First-principles data

SbO2(OH) [Fdd2] by r2SCAN => volume of the conventional unit cell (80 atoms) 1121 Å³
monoclinic AlGa2B3N2As4 [Cm, no. 8] by PBEsol => unit cell volume 347.0 Å³, number of formula units Z 2
tetragonal TiAlN2 [P4/mmm, no. 123] by r2SCAN => unit cell volume (4 atoms) 36.04 Å³
hexagonal GaSc2S [P63/mmc, no. 194] by r2SCAN+rVV10 => volume of the conventional unit cell (Z = 2) 153.6 Å³, volume per atom 19.20 Å³